Computed values

[DFT (r2SCAN)] IrPt5Zn6 [P2/m]: Drude plasma frequency = 6.68 eV, vF,rms = 9.91 ×10⁵ m/s, ρλ = 11.4 ×10⁻¹⁶ Ω m², lowest plasma frequency ωp = 5.96 eV, plasma frequency along the direction where it is highest = 7.75 eV, ρλ product along the best axis = 8.65 ×10⁻¹⁶ Ω m²
[r2SCAN+rVV10] barium palladium antimonide Ba3Pd2Sb3 [Cmcm]: lightness in the CIE L*a*b* color space = 63, CIE a* = 1, colour coordinate b* = -6, CIELAB chroma = 6
[DFT (r2SCAN)] Ta3Ge [I-4], at 300 K: median mean free path of heat carriers = 60 nm, median phonon group velocity (heat-carrying modes) = 2.2 km s⁻¹, median lifetime of heat-carrying phonons = 23 ps
[r2SCAN+rVV10] Cl5GeRb [Imm2]: dNN(Ge–Cl) = 2.17 Å, dNN(Rb–Cl) = 3.28 Å